Computed values

Compound & Symmetry & Method & n (r²SCAN) & Optical birefringence from the r2SCAN functional \\
\hline
Na2Ti6O13 & C2/m & r2SCAN, on the structure from r2SCANh, of the electrons alone, at long wavelengths & 2.184 & 0.258 \\